Simulation summary

r²SCAN+rVV10 gives Ti$_{3}$CsSb$_{3}$ in No. 12 (remark: the magnetic order is undecided) a net magnetic moment per formula unit of 0.00 μB.